Computed values

Crystal; Space group; Functional; Remark; Result
ordered Al₂SiSe₀.₅S₀.₅; I4̄, #82; HSE06 hybrid DFT; -; "shear modulus (Hill average) 37.02 GPa; Young's modulus (Hill average) 94.11 GPa; energy of mixing from Al2SiS and Al2SiSe in the I-42d structure 3.292 meV/atom; Poisson's ratio (Hill average) 0.271; longitudinal speed of sound in a polycrystal 6.807 km/s; transverse speed of sound in a polycrystal 3.815 km/s"
CuInSi₂O₆; R32, #155; SevenNet-0 (machine-learned potential); -; "shear modulus (Hill average) 105.3 GPa; Young's modulus (Hill average) 267.7 GPa; highest zone-centre vibration of the computed cell 817.1 cm⁻¹; Poisson's ratio (Hill average) 0.272; longitudinal speed of sound in a polycrystal 7.458 km/s; transverse speed of sound in a polycrystal 4.175 km/s"
CaYAgSSe₂; Cmcm, #63; PET-MAD-S 1.6+D3(BJ) (machine-learned potential); -; "shear modulus (Hill average) 23.85 GPa; Young's modulus (Hill average) 62.51 GPa; Poisson's ratio (Hill average) 0.310; longitudinal speed of sound in a polycrystal 4.104 km/s; transverse speed of sound in a polycrystal 2.153 km/s; elastic Debye temperature 252.2 K"
YAuSi; P63/mmc; PET-OMat-S (machine-learned potential); -; "shear modulus (Hill average) 46.44 GPa; Young's modulus (Hill average) 119.5 GPa; elastic constant C11 195.2 GPa; elastic constant C12 82.93 GPa; elastic constant C13 64.06 GPa; elastic constant C33 94.07 GPa"
Pb₂SnZnSe₄; P4/mmm, #123; PET-MAD-S 1.6 (machine-learned potential); -; "shear modulus (Hill average) 23.56 GPa; Young's modulus (Hill average) 60.72 GPa; elastic constant C11 79.06 GPa; elastic constant C12 46.08 GPa; elastic constant C13 17.54 GPa; elastic constant C33 110.0 GPa"
WCo₂Cu; I4/mmm, #139; MACE-MPA-0 (machine-learned potential); -; "shear modulus (Hill average) 103.4 GPa; Young's modulus (Hill average) 272.1 GPa; elastic constant C11 316.2 GPa; elastic constant C12 188.0 GPa; elastic constant C13 218.8 GPa; elastic constant C33 344.3 GPa"
ordered MgS₀.₂₅Se₀.₅Te₀.₂₅; P4̄m2, #115; PET-OMat-S (machine-learned potential); -; "shear modulus (Hill average) 15.70 GPa; Young's modulus (Hill average) 42.04 GPa; elastic constant C11 69.80 GPa; elastic constant C12 25.62 GPa; elastic constant C13 36.62 GPa; elastic constant C33 54.23 GPa"
In₂PbZnCl₆; R3̄, #148; MACE-MPA-0 (machine-learned potential); -; "shear modulus (Hill average) 6.66 GPa; Young's modulus (Hill average) 18.27 GPa; elastic constant C11 35.27 GPa; elastic constant C12 24.02 GPa; elastic constant C13 17.36 GPa; elastic constant C33 29.79 GPa"
CrAu₃; Pm3̄m, #221; PET-OMat-S (machine-learned potential); not the ground state; "shear modulus (Hill average) 22.30 GPa; Young's modulus (Hill average) 62.92 GPa; highest zone-centre vibration of the computed cell 176.7 cm⁻¹; Poisson's ratio (Hill average) 0.411; longitudinal speed of sound in a polycrystal 3.098 km/s; transverse speed of sound in a polycrystal 1.205 km/s"
ordered In₀.₂₅Ga₀.₇₅Te₀.₂₅Se₀.₇₅; Cm, #8; rVV10; -; "shear modulus (Hill average) 14.91 GPa; Young's modulus (Hill average) 37.89 GPa; Poisson's ratio (Hill average) 0.271"
CsBr2; C2/m; CAM-B3LYP; -; "shear modulus (Hill average) 2.17 GPa; Young's modulus (Hill average) 5.94 GPa; Poisson's ratio (Hill average) 0.371; longitudinal speed of sound in a polycrystal 1.798 km/s; transverse speed of sound in a polycrystal 0.815 km/s; elastic Debye temperature 74.43 K"
TaNbV₂C₃; R3m, #160; PET-MAD-S 1.6 (machine-learned potential); -; "shear modulus (Hill average) 119.5 GPa; Young's modulus (Hill average) 303.1 GPa; elastic constant C11 425.6 GPa; elastic constant C12 117.4 GPa; elastic constant C13 122.0 GPa; elastic constant C33 387.7 GPa"